First-principles data

Calculations on Ti4CuAlN2 in P-6m2 with r2SCAN meta-GGA yield an E_above_hull of 65 meV atom⁻¹, a cohesion energy of 5.62 eV/atom, an electronic DOS g(E_F) of 0.53 per eV per atom, an unrenormalised electronic heat capacity coefficient of 9.92 mJ/(mol K²) and a density of 5.06 g/cm³.